Crystal; Space group; Functional; Volume of the unit cell (8 atoms) [Å³]
ordered InAs0.5Sb0.5; C2/m; DFT (r2SCAN); 204.4